| compound | space group | case | theory | remark | surface EA (semi-local DFT) [eV] | VBM depth below vacuum (semi-local functional) [eV] | experiment |
|---|---|---|---|---|---|---|---|
| tetragonal CuGa3As2Se2(001) surface | P-4m2 | - | r²SCAN+rVV10 | - | 4.45 | 4.79 | - |
| monoclinic SmMoO4Cl(001) surface | C2/m | - | r²SCAN+rVV10 | 4f levels left out | 5.19 | 8.24 | - |
| monoclinic InNb3O9(10-2) surface | P21 | - | r²SCAN+rVV10 | - | 4.78 | 8.02 | - |
| Cs2SnSe3 | C2/m | (11-1) surface | r²SCAN+rVV10 | about 0.8 eV more on a face of like energy | 2.40 | 4.70 | - |
| monoclinic BaBeSiO4(010) surface | Cm | - | r2SCAN meta-GGA | - | 2.38 | 7.60 | - |
| zinc-blende GaAs | F-43m | (110) surface | r²SCAN+rVV10 | - | 4.11 | 5.13 | surface electron affinity = 4.07 eV (single crystal, (110) face, photoelectric threshold minus gap), surface ionisation energy = 5.56 eV ((110) face) |
| monoclinic CsTe4(001) surface | P21/c | - | r²SCAN+rVV10 | about 0.4 eV less on a face of like energy | 3.17 | 3.79 | - |